Mg2Ta2VO8 (C2/c), at 300 K by r2SCAN+U → lattice thermal conductivity 5.7 W/(m K), isotopically pure lattice thermal conductivity 5.7 W/(m K), lattice thermal conductivity in 100 nm grains 3.7 W/(m K), lattice thermal diffusivity 2.1 mm²/s, isochoric heat capacity 2.75 MJ/(m³ K), heat capacity weighted anharmonic linewidth percent of frequency 1.5